First-principles data

1. AlBiSe2 (I4/mcm): DFT (r2SCAN) total spin moment 0.00 μB per formula unit
2. MgAgAs-type PtTiGe: DFT (r2SCAN) total magnetic moment 0.00 μB/formula unit
3. Ru2InGa4Al (Pnnm): DFT (r2SCAN) net magnetic moment 0.00 μB per formula unit
4. Au3Cr (Pm-3m): OFR2 (remark: not the ground state) total spin moment per formula unit 0.00 μB
5. BaAl2Se2S2 (F222): hybrid DFT (HSE06) net moment per formula unit 0.00 μB
6. hafnium carbodiimide (Pnnm): r²SCAN+rVV10 magnetic moment per formula unit 0.00 μB
7. Ti16CuLu15O56 (C2/m): DFT (r2SCAN) total spin moment 0.00 μB/formula unit
8. CoFeMnV (F-43m): DFT (r2SCAN) (remark: doubtful) magnetic moment 4.97 μB per formula unit